{"formula": "In (normal state)", "source": "measured", "Sommerfeld coefficient [mJ/(mol K²)]": 1.81}